Simulation summary

LaMgCuZn (space group F$\bar{4}$3m, no. 216) | r²SCAN | shear modulus 23.6 GPa | Young's modulus 62.7 GPa | Poisson ratio 0.33 | density 5.75 g/cm³ | hydrostatic bulk modulus 60.1 GPa | universal anisotropy index 0.06
Sc$_4$NbRu$_5$ (space group P4/mmm, no. 123) | r²SCAN | shear modulus 74.8 GPa | Young's modulus 196 GPa | Poisson ratio 0.31 | density 7.98 g/cm³ | hydrostatic bulk modulus 169 GPa | universal anisotropy index 0.47
La3Zn9Ga2 (space group Immm) | r²SCAN | shear modulus 30.0 GPa | Young's modulus 78.8 GPa | Poisson ratio 0.31 | density 6.92 g/cm³ | hydrostatic bulk modulus 69.5 GPa | universal anisotropy index 1.7
ScPt$_6$Sb (space group P4/mmm, no. 123) | r²SCAN | shear modulus 63.5 GPa | Young's modulus 173 GPa | Poisson ratio 0.36 | density 17.2 g/cm³ | hydrostatic bulk modulus 214 GPa | universal anisotropy index 0.24
Ca5Si2N6 (space group C2/m) | r²SCAN | shear modulus 51.5 GPa | Young's modulus 133 GPa | Poisson ratio 0.29 | density 3.08 g/cm³ | hydrostatic bulk modulus 103 GPa | universal anisotropy index 0.68
CuSi$_{64}$ (space group R$\bar{3}$m, no. 166) | r²SCAN | shear modulus 58.2 GPa | Young's modulus 146 GPa | Poisson ratio 0.25 | density 2.38 g/cm³ | hydrostatic bulk modulus 97.0 GPa | universal anisotropy index 0.29
Pt$_2$InSi$_2$ (space group C2/m, no. 12) | r²SCAN | shear modulus 56.7 GPa | Young's modulus 151 GPa | Poisson ratio 0.33 | density 10.9 g/cm³ | hydrostatic bulk modulus 146 GPa | universal anisotropy index 0.63
AlGeS (space group R$\bar{3}$m, no. 166) | r2SCAN+rVV10 | shear modulus 26.0 GPa | Young's modulus 64.6 GPa | Poisson ratio 0.24 | density 3.29 g/cm³ | hydrostatic bulk modulus 35.5 GPa | universal anisotropy index 2.1